Calculations on Au2CaO4 (I41/a, No. 88) with r2SCAN yield a percent change in lattice parameter a per 1% change in volume of 0.39 and a percent c-axis strain at 1% volumetric strain of 0.21.
With r²SCAN+U, we obtain for GdMoO4 (I41/amd) a percent change in lattice parameter a per 1% change in volume of 0.40 and a percent c-axis strain at 1% volumetric strain of 0.20.
With r²SCAN+U, we obtain for Ni2BiBP2O10 (P21/m, No. 11) a percent change in lattice parameter a per 1% change in volume of 0.38, a percent change in lattice parameter b per 1% change in volume of 0.30 and a percent c-axis strain at 1% volumetric strain of 0.35.
Calculations on MoLuO4 (C2/c, No. 15) with r²SCAN+U yield a percent change in lattice parameter a per 1% change in volume of 0.32, a percent change in lattice parameter b per 1% change in volume of 0.45 and a percent c-axis strain at 1% volumetric strain of 0.23.
With r2SCAN, we obtain for ZnPdPr (P-62m, No. 189) a percent change in lattice parameter a per 1% change in volume of 0.38 and a percent c-axis strain at 1% volumetric strain of 0.25.
Calculations on MoHfSi (Pnma, No. 62) with r2SCAN yield a percent change in lattice parameter a per 1% change in volume of 0.30, a percent change in lattice parameter b per 1% change in volume of 0.40 and a percent c-axis strain at 1% volumetric strain of 0.30.
With r²SCAN+rVV10, we obtain for chalcopyrite InCuTe2 a percent change in lattice parameter a per 1% change in volume of 0.33 and a percent c-axis strain at 1% volumetric strain of 0.34.